First-principles data

According to DFT (r2SCAN), Gd6 Zn23 [Fm-3m] has an E_hull of 20 meV atom⁻¹, a cohesive energy of 2.33 eV atom⁻¹, a Fermi-level density of states of 0.37 per eV per atom, a bare Sommerfeld coefficient of 25.2 mJ/(mol K²) and a density ρ of 8.08 g cm⁻³.

According to DFT (r2SCAN), Cu3 In1 Ni2 [P6/mmm] has an E_hull of 93 meV atom⁻¹, a cohesive energy of 3.88 eV atom⁻¹, a Fermi-level density of states of 0.47 per eV per atom, a bare Sommerfeld coefficient of 6.60 mJ/(mol K²) and a density ρ of 8.87 g cm⁻³.

At the DFT (r2SCAN) level, Cu2 Mg1 Y3 [P4/mmm] shows an E_hull of 20 meV atom⁻¹, a cohesive energy of 3.82 eV atom⁻¹, a Fermi-level density of states of 0.62 per eV per atom, a bare Sommerfeld coefficient of 8.76 mJ/(mol K²) and a density ρ of 4.99 g cm⁻³.

According to DFT (r2SCAN), Mo1 Nb1 Ta1 [Fmm2] has an E_hull of 67 meV atom⁻¹, a cohesive energy of 6.74 eV atom⁻¹, a Fermi-level density of states of 0.86 per eV per atom, a bare Sommerfeld coefficient of 6.06 mJ/(mol K²), a density ρ of 11.94 g cm⁻³ and a ΔEf with SOC of -0.070 eV atom⁻¹.

According to DFT (r2SCAN), Ir1 La2 Si3 [Fmmm] has an E_hull of 8 meV atom⁻¹, a cohesive energy of 5.82 eV atom⁻¹, a Fermi-level density of states of 0.30 per eV per atom, a bare Sommerfeld coefficient of 4.32 mJ/(mol K²), a density ρ of 7.03 g cm⁻³ and a ΔEf with SOC of -0.982 eV atom⁻¹.

At the DFT (r2SCAN) level, Ca1 In5 Mg1 [P4/mmm] shows an E_hull of 51 meV atom⁻¹, a cohesive energy of 2.51 eV atom⁻¹, a Fermi-level density of states of 0.37 per eV per atom, a bare Sommerfeld coefficient of 6.09 mJ/(mol K²) and a density ρ of 5.77 g cm⁻³.

At the DFT (r2SCAN) level, Fe2 Hf3 Zr2 [C2/m] shows an E_hull of 95 meV atom⁻¹, a cohesive energy of 5.71 eV atom⁻¹, a Fermi-level density of states of 0.96 per eV per atom, a bare Sommerfeld coefficient of 15.82 mJ/(mol K²), a density ρ of 10.26 g cm⁻³ and a ΔEf with SOC of -0.034 eV atom⁻¹.

According to DFT (r2SCAN), Cu7 Ni2 [P-31m] has an E_hull of 20 meV atom⁻¹, a cohesive energy of 4.04 eV atom⁻¹, a Fermi-level density of states of 0.48 per eV per atom, a bare Sommerfeld coefficient of 10.17 mJ/(mol K²) and a density ρ of 9.30 g cm⁻³.